Ag$_2$GeTeS$_2$ [Cc, No. 9] was studied in r2SCAN+rVV10, where its magnetization M equals 0.00 μ_B/atom.

AgPuO$_5$P [C2/c, No. 15] was studied in r2SCAN+U, where its magnetization M equals 0.50 μ_B/atom.

AgNi$_3$N [Pm$\bar{3}$m, No. 221] (-3% (001) biaxial strain) was studied in DFT-HSE06, where its magnetization M equals 0.33 μ_B/atom.

Within DFT-r2SCAN, Ga$_3$N$_2$ [Cmc2$_1$, No. 36] is found to have a magnetization M of 0.00 μ_B/atom.

Within DFT-HSE06, NiPt$_3$AgFe$_5$ [Pmm2, No. 25] is found to have a magnetization M of 1.79 μ_B/atom.

KCsTe [P6$_3$, No. 173] was studied in SCAN, where its magnetization M equals 0.00 μ_B/atom.

Within DFT-r2SCAN, Fe$_5$MnZr$_6$ [Immm, No. 71] is found to have a magnetization M of 0.60 μ_B/atom.

Within DFT-r2SCAN, CoScSi [Pnma, No. 62] is found to have a magnetization M of 0.00 μ_B/atom.

Within DFT-r2SCAN, SnMn$_2$S$_4$ [Cmmm, No. 65] is found to have a magnetization M of 0.00 μ_B/atom.

Within DFT-r2SCAN, Rh2O3(II)-type alumina is found to have a magnetization M of 0.00 μ_B/atom.

Ir$_3$NiB$_3$ [R$\bar{3}$, No. 148] was studied in DFT-r2SCAN, where its magnetization M equals 0.00 μ_B/atom.

Co$_3$Zr$_2$ [Immm, No. 71] was studied in DFT-r2SCAN, where its magnetization M equals 0.00 μ_B/atom.

CrTi2SiC4 [P3m1] was studied in r2SCAN+SOC, where its magnetization M equals 0.25 μ_B/atom.

Within DFT-r2SCAN, ZnCu$_5$Ge$_6$O$_{18}$ [P2/m, No. 10] is found to have a magnetization M of 0.00 μ_B/atom.

Nb$_2$Te$_2$Se [C2/m, No. 12] was studied in r2SCAN+rVV10, where its magnetization M equals 0.00 μ_B/atom.

Ca3Al2Cr3O12 [Ia-3d] was studied in r2SCANh, where its magnetization M equals 0.30 μ_B/atom.

Within DFT-r2SCAN, RuZrO$_4$ [P2/c, No. 13] is found to have a magnetization M of 0.00 μ_B/atom.

MgGeS$_2$ [P$\bar{3}$m1, No. 164] was studied in HSE06+D3, where its magnetization M equals 0.00 μ_B/atom.

Ti$_2$Zr$_2$CdCa$_3$O$_{12}$ [P4$_2$, No. 77] was studied in DFT-r2SCAN, where its magnetization M equals 0.00 μ_B/atom.

Within DFT (LDA), Zn$_2$CoY$_3$ [P4/mmm, No. 123] is found to have a magnetization M of 0.00 μ_B/atom.

β-Sn$_3$Co was studied in DFT-r2SCAN, where its magnetization M equals 0.00 μ_B/atom.

BeCu$_2$SiS$_4$ [I$\bar{4}$, No. 82] was studied in DFT-HSE06, where its magnetization M equals 0.00 μ_B/atom.

Within DFT-r2SCAN, SnNi$_5$S [P4/mmm, No. 123] is found to have a magnetization M of 0.10 μ_B/atom.

Within DFT-r2SCAN, GaNi$_2$TcTi$_2$ [P$\bar{3}$m1, No. 164] is found to have a magnetization M of 0.00 μ_B/atom.

PuSbO$_6$H$_2$ [P$\bar{1}$, No. 2] was studied in DFT-r2SCAN, where its magnetization M equals 0.30 μ_B/atom.

Within HSE12s, CoTeO [P4/nmm, No. 129] is found to have a magnetization M of 1.00 μ_B/atom.

Within DFT-HSE06, GaPtNb [F$\bar{4}$3m, No. 216] is found to have a magnetization M of 0.00 μ_B/atom.

Within DFT-r2SCAN, Fe$_2$Ba$_4$S$_4$I$_5$ [I4/m, No. 87] (remark: the magnetic order is undecided) is found to have a magnetization M of 0.00 μ_B/atom.

Mn5S8 [F-43m] was studied in HSE06+D3 (remark: the magnetic order is undecided), where its magnetization M equals 1.46 μ_B/atom.

PtNi$_3$Pd$_8$ [P1, No. 1] was studied in DFT-HSE06, where its magnetization M equals 0.53 μ_B/atom.

Within DFT-r2SCAN, Mg$_2$Ca$_4$Ba [Cmmm, No. 65] is found to have a magnetization M of 0.12 μ_B/atom.

MgLu$_3$C [Pm$\bar{3}$m, No. 221] was studied in DFT-r2SCAN, where its magnetization M equals 0.19 μ_B/atom.